First-principles data

Task: estimate the MACE-MPA-0 (machine-learned potential) result for Ge2SeTe(11-20) [R3m, No. 160] (6.1 Å thick film).
Answer: surface energy per unit area 0.33 J m-2

Task: estimate the PET-OMat-S (machine-learned potential) result for the (11-20) surface of La2PdNiSb2 [P-6m2] (9.0 Å film).
Answer: surface energy per unit area 0.95 J m-2

Q: What does MACE-MPA-0 (machine-learned potential) give for AlCuPt2(100) [I4/mmm, No. 139] (8.0 Å thick film)?
A: The surface energy per unit area is 1.65 J m-2.

Task: estimate the DFT (r2SCAN) result for Al3Ir3Zr2Ba(001) [P4/nmm, No. 129].
Answer: surface energy per unit area 0.17 J m-2